First-principles data

We ran r2SCAN+rVV10 shifted to the HSE06 gap on C32H32Br2N4Pd (P-1) and found that its n(0) is 1.77, its optical permittivity ε_opt is 3.14, its refractive index at 589 nm is 1.82, its optical anisotropy Δn in the long-wavelength limit is 0.173, its optical birefringence at 589 nm is 0.193 and its Abbe number is 22.
We ran r2SCAN meta-GGA on AuSc4C2S (#187) and found that its formation enthalpy is -1.12 eV atom⁻¹.
When Zr2GeAs (#63) is calculated with r2SCAN meta-GGA, the average volume per atom is 19.6 Å^3/atom.
We ran BLYP on WKCs2BrCl5 (#107) and found that its electronic density of states near the Fermi level (within about 0.2 eV) is 1.492 states/eV per atom.
When a Hg interstitial in HgMgO2 (#166) is calculated with r2SCAN with HSE06 band edges, the (+1/+2) CTL above the VBM is 1.99 eV, the (+1/+2) CTL below the CBM is 1.22 eV, the (0/+1) CTL above the VBM is 2.30 eV, the (0/+1) CTL below the CBM is 0.91 eV, the (-1/0) CTL above the VBM is 2.83 eV and the (-1/0) CTL below the CBM is 0.39 eV.
We ran r2SCAN meta-GGA on VMnRuSi (F-43m) and found that its silicon 3p occupation number per atom is 2.9 and its mean energy of the filled silicon 3p states measured from the Fermi level is -4.71 eV.
We ran r2SCAN+rVV10 on Pn-3m SiC2N4(110) on P-4m2 Ga2AsP(100) [zincblende (110)] and found that its work of separation is 0.59 J m⁻², its shortest distance across the interface is 2.03 Å and its dipole potential step across the interface is -0.10 eV.
When ZnGeAsP (#24) (for T = 600 K) is calculated with r2SCAN meta-GGA, the wavenumber below which vibrational modes carry 50% of the heat current is 46 cm⁻¹ and the wavenumber below which vibrational modes carry 90% of the heat current is 103 cm⁻¹.
When Cs2CrCl4 (I4/mmm) is calculated with r2SCAN+U+rVV10, the dNN(Cr–Cl) is 2.43 Å and the dNN(Cs–Cl) is 3.46 Å.
We ran DFT (PBEsol) on Ga2ZnAuLa (#119) and found that its formation enthalpy is -0.63 eV atom⁻¹.
We ran B1WC on Cd2Au2Ba3As4 (#164) and found that its average volume per atom is 26.5 Å^3/atom.
We ran r2SCAN+rVV10 on SnLa2Se4 (#12) and found that its calculated logarithmic volume derivative of the minimum direct bandgap is 3.85 eV and its bulk modulus −V(∂P/∂V) is 35.4 GPa.
When Y3CuAs2O2 (P63mc) is calculated with r2SCAN+rVV10, the volumetric mass density is 5.91 g cm⁻³, the energy above the convex hull of competing phases is 63 meV per atom and the E_coh is 5.96 eV atom⁻¹.
When WBiSbO6 (#5) is calculated with r2SCAN meta-GGA, the Psp is 111 μC cm⁻², the ferroelectric switching barrier (upper bound) is 41.9 meV per atom, the upper bound to the double-well depth of the polar distortion is 31.0 meV per atom, the upper limit on the intrinsic ferroelectric switching field Esw is 15.0 MV/cm and the energy difference ΔE (non-polar reference minus polar structure) is 31.0 meV per atom.
When NbLi2O3 (#71) is calculated with r2SCAN meta-GGA, the g(EF) is 0.22 per eV per atom.
When L21 InPd2Sc (fixed TiPd2In cell) is calculated with BEEF-vdW, the minimum optical phonon frequency ω_min at the Γ point (imaginary modes negative) is 112.8 cm⁻¹.
When C9H12N2O5 (P21) is calculated with r2SCAN+rVV10, the energy above the hull (EAH) is 161 meV per atom, the E_coh is 4.80 eV atom⁻¹ and the volumetric mass density is 1.72 g cm⁻³.
We ran HSE06+SOC on negative charge carriers (e⁻) in Al2Zn3S6 (#146) and found that its thermopower S with 1e+18 carriers/cm³ at 900 K is -474 μV K⁻¹, its thermopower S with 1e+19 carriers/cm³ at 900 K is -283 μV K⁻¹ and its thermopower S with 1e+20 carriers/cm³ at 900 K is -148 μV K⁻¹.
We ran DFT (PBEsol) on Fe2Co5Pd5 (C2/m) and found that its average volume per atom is 12.5 Å^3/atom.
When Ni6CoZr (#123) is calculated with r2SCAN meta-GGA, the electronic density of states near the Fermi level (within about 0.2 eV) is 0.985 states/eV per atom, the spin polarization near the Fermi level is -75.41 %, the VRH shear modulus G is 78.65 GPa, the aggregate Young's modulus Y (VRH) is 207.9 GPa, the elastic stiffness coefficient c11 is 315.4 GPa and the elastic stiffness coefficient c12 is 107.5 GPa.
When an isolated Ni solute atom in GaTa3C (#63) is calculated with r2SCAN meta-GGA, the solution energy of Ni on the Ga site is 0.30 eV, the solution energy of Ni on the Ga site at saturation is 0.99 eV and the relaxation volume of Ni on the Ga site is -2.6 Å³.
When NbTaLaGe2 (#119) is calculated with r2SCAN meta-GGA, the worst-axis ρ0λ is 55.7 ×10⁻¹⁶ Ω m².
When CuO (I4/m) is calculated with r2SCAN meta-GGA, the valence-band hole effective mass within the ab plane is 3.5 mₑ and the c-axis hole effective mass is 0.88 mₑ. Measurements on CuO (monoclinic, C2/c) find a hole mass of 0.5 m_e (polycrystal, 4.2 K, polaron mass, photoexcited holes, 35 GHz, cyclotron resonance).
When Np2TlCs3Se6 (#12) is calculated with r2SCAN+rVV10, the energy above the hull (EAH) is 15 meV per atom, the E_coh is 4.03 eV atom⁻¹, the volumetric mass density is 6.25 g cm⁻³ and the E_form (SOC) is -1.451 eV atom⁻¹.